formula  symmetry  functional  result
Sr₄TiSnO₈  C2/m, monoclinic  SevenNet-0 (machine-learned potential)  unit cell volume 411.0 Å³; number of formula units Z 2
PdSn  Cmcm, orthorhombic  LDA  cell volume (8 atoms) 147.0 Å³; volume per atom 18.37 Å³
Cd₄Hg₃S₆Se  R3m, rhombohedral  r²SCAN  volume of the unit cell (hexagonal axes) 1102 Å³; number of atoms in the cell 42
BaAuO₂  Cmmm, orthorhombic  GAM  unit cell volume 304.7 Å³; number of atoms in the cell 16; volume per atom 19.05 Å³
Ta₃Te₄  P6₃/m, hexagonal  r²SCAN+SOC  unit cell volume (14 atoms) 365.9 Å³
Sn₅C₃Ge₂  P3m1, trigonal  SCAN  volume of the unit cell 210.5 Å³; number of formula units Z 1; volume per atom 21.05 Å³
Cd3STe2  P3m1  GGA-PBEsol  volume of the conventional unit cell (Z = 1) 183.6 Å³; volume per atom 30.60 Å³
ordered Hf₀.₅Ti₂.₅Te  P-4m2, tetragonal  r²SCAN+rVV10  cell volume (8 atoms) 144.2 Å³
C₆H₄F₄Br₂Bi₂  P-1, triclinic  rVV10  unit cell volume 306.2 Å³; number of formula units Z 1
GaIn₂BN₄  Pm, monoclinic  r²SCAN  conventional cell volume 96.30 Å³; number of atoms in the cell 8
CsTa(PO4)2  P-3m1  r²SCAN  cell volume V (12 atoms) 207.5 Å³; volume per atom 17.29 Å³
K₂Tl₂OsO₆  C2/m, monoclinic  r²SCAN  cell volume V (Z = 2) 410.3 Å³; volume per atom 18.65 Å³
ZrTaNbSi6  P2  GGA-PBE  volume of the unit cell 137.8 Å³; number of formula units Z 1
ordered Sn₀.₅Si₀.₅O₂  Pnc2, orthorhombic  MACE-MPA-0 (machine-learned potential)  unit-cell volume 122.1 Å³; number of atoms in the cell 12; volume per atom 10.17 Å³
Zr5RuAl4  P4/mmm  GGA-PBEsol  volume of the unit cell (10 atoms) 185.4 Å³
rhombohedral SbI₃  -  PBE+D3(BJ)  unit-cell volume (hexagonal axes) 969.6 Å³; number of atoms in the cell 24; volume per atom 40.40 Å³
LuTaN₂O  Pmc2₁, orthorhombic  HSE06  cell volume V (Z = 2) 123.8 Å³
CaYPd₄Zn₂  P-6m2, hexagonal  r²SCAN  cell volume (Z = 1) 149.8 Å³; volume per atom 18.73 Å³
LaCaPO  R-3m, rhombohedral  GGA-PBEsol  unit cell volume (hexagonal axes, 24 atoms) 531.0 Å³
KBaI₂Br  Cmcm, orthorhombic  r²SCAN+rVV10  conventional cell volume (Z = 4) 864.8 Å³; volume per atom 43.24 Å³
CoNiAl2  P21/m  HSE06  unit-cell volume 96.33 Å³; number of formula units Z 2; volume per atom 12.04 Å³
Zr₄ZnSiC₂  P-6m2, hexagonal  SevenNet-0 (machine-learned potential)  unit cell volume 134.8 Å³; number of formula units Z 1
olivine-type Mg₂SnSe₄  -  r²SCAN+rVV10  cell volume (Z = 4) 697.8 Å³; volume per atom 24.92 Å³
RuRh5Al6  Immm  r²SCAN+D3(BJ)-ATM  cell volume V (Z = 2) 313.6 Å³
Sc₂In₃BN₆  P3m1, trigonal  GGA-PBEsol  conventional cell volume 131.4 Å³; number of atoms in the cell 12
ordered RbCl₀.₅Br₀.₅  P4/mmm, tetragonal  HSE06  conventional cell volume (4 atoms) 159.1 Å³
CoPdNi2  C2/m  GGA-PBEsol  unit-cell volume 92.75 Å³; number of formula units Z 2
GaAl  Pm, monoclinic  r²SCAN  conventional cell volume 132.5 Å³; number of formula units Z 4; volume per atom 16.57 Å³
Bi₂TeO₆  Cmce, orthorhombic  r²SCAN  unit cell volume 482.4 Å³; number of formula units Z 4
CoPtPd  P3m1, trigonal  EAM (force field)  unit cell volume 40.90 Å³; number of formula units Z 1
CoFe₆  R-3m, rhombohedral  GGA-PBEsol  conventional cell volume (hexagonal axes) 206.9 Å³; number of formula units Z 3
BaGa₂Si₂  Cmcm, orthorhombic  SevenNet-l3i5 (machine-learned potential)  volume of the unit cell (20 atoms) 474.3 Å³